DFT results

compound, symmetry, case, theory, result
ScAgCuCd, F-43m, -, vdW-DF-cx, density of states within about 0.2 eV of the Fermi level 0.635 states/eV per atom; mean Fermi velocity 5.041 10⁵ m/s
Li3SbS4, "I4/mmm, #139", -, PBEsol, density of states within about 0.2 eV of the Fermi level 0.545 states/eV per atom
AuBiOSe, "Cmme, #67", cell parameters taken from AuBiOS, OFR2, density of states within about 0.2 eV of the Fermi level 0.039 states/eV per atom
URhGa5, "P4/mmm, #123", "ε_[100] = +2.4%, uniaxial", r²SCAN+SOC, density of states within about 0.2 eV of the Fermi level 0.662 states/eV per atom
ordered Hf0.5Ti0.5CrN, "Pm, #6", -, r2SCAN, density of states within about 0.2 eV of the Fermi level 0.323 states/eV per atom; spin polarisation near the Fermi level -28.58 %; largest spin moment on one atom 1.602 μB
FeCoAl2, "Fm-3m, #225", pressure: 15 GPa, HSE06, density of states within about 0.2 eV of the Fermi level 0.239 states/eV per atom; mean Fermi velocity 8.142 10⁵ m/s
La3RuGa, "Fmmm, #69", -, r2SCAN, density of states within about 0.2 eV of the Fermi level 0.658 states/eV per atom
SbRh3, "Pm-3m, #221", -, WC, density of states within about 0.2 eV of the Fermi level 0.607 states/eV per atom; mean Fermi velocity 3.139 10⁵ m/s
Zr2BN, "Cmcm, #63", -, PBEsol, density of states within about 0.2 eV of the Fermi level 0.283 states/eV per atom; shear modulus (Hill average) 132.8 GPa; Young's modulus (Hill average) 330.7 GPa; Poisson's ratio (Hill average) 0.245; longitudinal speed of sound in a polycrystal 7.589 km/s; transverse speed of sound in a polycrystal 4.408 km/s
Cr3Si-type Nb3Rh, -, "ε_[110] = +0.5%, uniaxial", r²SCAN+SOC, "density of states within about 0.2 eV of the Fermi level 0.658 states/eV per atom; energy relative to the unstrained cell 0.291 meV/atom; uniaxial stress, positive in tension 1.080 GPa"
MnP-type PtGe, "Pnma, #62", -, LDA, density of states within about 0.2 eV of the Fermi level 0.257 states/eV per atom
L12 PtNi3, "Pm-3m, #221", "+2% (110) biaxial strain, out-of-plane dimension fixed", WC, density of states within about 0.2 eV of the Fermi level 1.682 states/eV per atom; mean Fermi velocity 2.463 10⁵ m/s; spin polarisation near the Fermi level -66.27 %; largest spin moment on one atom 0.732 μB